hybrid DFT (HSE06) predicts that CaNaCl3 (R-3) has a computed band gap of 6.98 eV.
r2SCAN+rVV10 gives TaIn2Br6 (P-1) a computed band gap of 0.36 eV.
hybrid DFT (HSE06) predicts that HfO2 (Pca2_1) has a computed band gap of 6.09 eV. Experiment gives HfO2 (monoclinic, P21/c) a band gap of 5.7 eV.
LDA (VWN) predicts that cuprite (Cu2O) (+3% biaxial strain in the (111) plane) has a computed band gap of 0.48 eV. In experiments on unstrained Cu2O (cuprite, Pn-3m), the band gap is 2.17 eV.
hybrid DFT (HSE06) gives SnMgNa2Se4 (P4/nbm) a computed band gap of 1.93 eV.
hybrid DFT (HSE06) gives Y5O4F7 (Aea2) a computed band gap of 6.98 eV.
DFT-PBEsol gives CoW5Nb4 (P4/mmm) a computed band gap of 0.00 eV.
DFT (r2SCAN) predicts that TiW3C3 (Pm-3m) has a computed band gap of 0.00 eV.